formula, symmetry, method, cell volume [Å³], number of atoms in the cell, volume per atom [Å³]
tetragonal MoY2O2, I4/mmm, DFT-r2SCAN, 188.5, 10, 18.85